Computed values

rVV10 gives SnIn4Se7 (P-3m1) a unit cell volume (12 atoms) of 321.3 Å³.

r2SCAN+U gives jimboite (manganese orthoborate) a cell volume (22 atoms) of 230.3 Å³.